r2SCAN run on cubic Pd16Se7 in I-43m, no. 217 finished: energy above hull = 22 meV/atom, cohesive energy = 3.86 eV/atom, states at Fermi level = 0.69 per eV per atom, unenhanced Sommerfeld coefficient = 37.3 mJ/(mol K²), density = 9.45 g/cm³
r2SCAN+rVV10 run on monoclinic Y5GeSe5 in C2/m, no. 12 finished: energy above hull = 0.0 meV/atom, cohesive energy = 5.59 eV/atom, states at Fermi level = 0.20 per eV per atom, unenhanced Sommerfeld coefficient = 5.1 mJ/(mol K²), density = 5.29 g/cm³
r2SCAN run on tetragonal Al2AuPtSr in P4/nmm, no. 129 finished: energy above hull = 41 meV/atom, cohesive energy = 4.50 eV/atom, states at Fermi level = 0.51 per eV per atom, unenhanced Sommerfeld coefficient = 6.00 mJ/(mol K²), density = 8.63 g/cm³, formation energy with spin-orbit coupling = -0.881 eV/atom
r2SCAN run on tetragonal Pt9Fe2Ti in P4/mmm, no. 123 finished: energy above hull = 0.0 meV/atom, cohesive energy = 5.95 eV/atom, states at Fermi level = 0.60 per eV per atom, unenhanced Sommerfeld coefficient = 17.0 mJ/(mol K²), density = 17.93 g/cm³, formation energy with spin-orbit coupling = -0.500 eV/atom
r2SCAN run on rhombohedral Fe17Ce2N3 in R-3m, no. 166 finished: energy above hull = 105 meV/atom, cohesive energy = 4.87 eV/atom, states at Fermi level = 0.48 per eV per atom, unenhanced Sommerfeld coefficient = 24.9 mJ/(mol K²), density = 7.56 g/cm³
r2SCAN run on hexagonal Ga3Ta2Zr3 in P63/mcm, no. 193 finished: energy above hull = 3 meV/atom, cohesive energy = 5.73 eV/atom, states at Fermi level = 0.37 per eV per atom, unenhanced Sommerfeld coefficient = 7.04 mJ/(mol K²), density = 9.35 g/cm³, formation energy with spin-orbit coupling = -0.543 eV/atom
r2SCAN run on tetragonal PtRh12Fe3 in P4/mmm, no. 123 finished: energy above hull = 34 meV/atom, cohesive energy = 5.39 eV/atom, states at Fermi level = 1.01 per eV per atom, unenhanced Sommerfeld coefficient = 38.1 mJ/(mol K²), density = 12.16 g/cm³, formation energy with spin-orbit coupling = -0.080 eV/atom
r2SCAN run on tetragonal MnCrYbP2 in I-4m2, no. 119 finished: energy above hull = 10 meV/atom, cohesive energy = 3.98 eV/atom, states at Fermi level = 0.66 per eV per atom, unenhanced Sommerfeld coefficient = 7.80 mJ/(mol K²), density = 6.83 g/cm³, formation energy with spin-orbit coupling = -0.877 eV/atom
r2SCAN run on CaIrGa3 in I4mm finished: energy above hull = 88 meV/atom, cohesive energy = 4.10 eV/atom, states at Fermi level = 0.46 per eV per atom, unenhanced Sommerfeld coefficient = 5.45 mJ/(mol K²), density = 7.63 g/cm³, formation energy with spin-orbit coupling = -0.549 eV/atom
r2SCAN run on SrPdPt2Ge2 in P-3m1 finished: energy above hull = 11 meV/atom, cohesive energy = 4.94 eV/atom, states at Fermi level = 0.40 per eV per atom, unenhanced Sommerfeld coefficient = 5.64 mJ/(mol K²), density = 10.45 g/cm³, formation energy with spin-orbit coupling = -0.753 eV/atom
r2SCAN run on Ta5Al3 in C2/m finished: energy above hull = 44 meV/atom, cohesive energy = 6.58 eV/atom, states at Fermi level = 0.54 per eV per atom, unenhanced Sommerfeld coefficient = 10.24 mJ/(mol K²), density = 12.08 g/cm³, formation energy with spin-orbit coupling = -0.276 eV/atom
r2SCAN run on orthorhombic Ni3Sm2Si5 in Ibam, no. 72 finished: energy above hull = 0.0 meV/atom, states at Fermi level = 0.24 per eV per atom, unenhanced Sommerfeld coefficient = 5.6 mJ/(mol K²), density = 6.70 g/cm³
r2SCAN+rVV10 run on trigonal Y2SrSe3 in P-3m1, no. 164 finished: energy above hull = 8 meV/atom, cohesive energy = 5.27 eV/atom, states at Fermi level = 0.34 per eV per atom, unenhanced Sommerfeld coefficient = 4.86 mJ/(mol K²), density = 5.45 g/cm³
r2SCAN run on Sc2ZrCo in P4/mmm finished: energy above hull = 52 meV/atom, cohesive energy = 4.74 eV/atom, states at Fermi level = 0.66 per eV per atom, unenhanced Sommerfeld coefficient = 6.16 mJ/(mol K²), density = 5.05 g/cm³
r2SCAN run on orthorhombic AlZn2CuIr2Zr3 in Amm2, no. 38 finished: energy above hull = 17 meV/atom, cohesive energy = 5.34 eV/atom, states at Fermi level = 0.57 per eV per atom, unenhanced Sommerfeld coefficient = 12.06 mJ/(mol K²), density = 9.66 g/cm³, formation energy with spin-orbit coupling = -0.697 eV/atom
r2SCAN run on Sc6CP2Se3 in C2/m finished: energy above hull = 19 meV/atom, cohesive energy = 5.53 eV/atom, states at Fermi level = 0.36 per eV per atom, unenhanced Sommerfeld coefficient = 10.2 mJ/(mol K²), density = 4.33 g/cm³